Computed values

crystal & symmetry & case & theory & remark & result \\
\hline
CsCl-type VTc & - & (110) face, 10.6 Å film & MACE-MPA-0 (machine-learned potential) & - & surface energy σ 2.77 J m-2 \\
SrLa₂Ir & R3̄m & - & r2SCAN & - & mean net atomic charge of Sr from Bader analysis 0.22 e; mean net atomic charge of La from Bader analysis 0.94 e; mean net atomic charge of Ir from Bader analysis -2.06 e \\
CrTiO₃ & P1 & - & r²SCAN+U and HSE06 & - & maximum polar LO phonon wavenumber 734 1/cm \\
Pd4CuTe & Cmcm & - & r2SCAN & - & N(E_F) including spin-orbit coupling 0.62 per eV per atom \\
NaTaOCl₄ & C2/m & - & HSE06+D3 & - & average interlayer spacing 6.168 angstrom \\
La₂Pd₄GaSn & P3̄m1 & - & r2SCAN & - & spectral width of the hyperbolic regime 0.00 eV; average interband contribution to Im(ε) in the 800–2500 nm range 25 \\
LaIrZn & Pnma & - & r2SCAN & - & shear modulus 29.1 GPa; modulus of elasticity 79.7 GPa; Poisson's ratio 0.37; theoretical density 10.6 g/cc; bulk modulus (K) 102 GPa; universal elastic anisotropy index 0.33 \\
Na3Ag3Sb2 & R-3m & - & PBEsol+D3 & doubtful: the gap is so narrow that the bands may be inverted & m_e* 0.14 m_0 \\